{"compound": "kyawthuite (bismuth antimonate)", "method": "r2SCAN meta-GGA", "explicit (electron-phonon) part of the temperature derivative of the energy gap at room temperature [meV/K]": -0.73, "band gap ZPR at fixed lattice parameters [meV]": -429, "phonon-induced band gap shift at room temperature (fixed lattice, including zero-point motion) [meV]": -555}
{"compound": "WSc2O6", "space_group": "P4_2/mnm", "method": "r2SCAN meta-GGA", "slope of Eg(T) at room temperature from lattice expansion alone [meV/K]": -0.04, "lattice expansion contribution to the zero-point renormalization of the band gap [meV]": -17, "lattice-expansion term of the band-gap renormalisation at room temperature [meV]": -22}
{"compound": "β-K2SO4-type barium orthosilicate", "method": "r2SCAN meta-GGA", "temperature coefficient of the band gap at room temperature [meV/K]": -1.19, "ΔEg(ZPR) [meV]": -534, "vibrational correction to the energy gap at room temperature including zero-point motion [meV]": -757, "change in band gap from 0 to 300 K [meV]": -223, "average electronic permittivity εel": 3.30}
{"compound": "Mg2PN3", "space_group": "Cmc2_1", "method": "r2SCAN meta-GGA", "slope of Eg(T) at room temperature from lattice expansion alone [meV/K]": -0.17, "lattice expansion contribution to the zero-point renormalization of the band gap [meV]": -89, "lattice-expansion term of the band-gap renormalisation at room temperature [meV]": -114}
{"compound": "RuBi4I2", "space_group": "I4/m", "method": "r2SCAN meta-GGA", "explicit (electron-phonon) part of the temperature derivative of the energy gap at room temperature [meV/K]": -0.72, "band gap ZPR at fixed lattice parameters [meV]": -92, "phonon-induced band gap shift at room temperature (fixed lattice, including zero-point motion) [meV]": -268}